DFT results

compound	symmetry	case	method	frequency below which heat is carried in 100 nm grains (50%) [cm-1]	frequency below which heat is carried in 100 nm grains (90%) [cm-1]
ZnBeSe₂	P3m1, trigonal	T/K = 600	r2SCAN	80	151